## TmFe2O4 [C2/m]
r2SCAN results
θCW without 4f moments: -22 K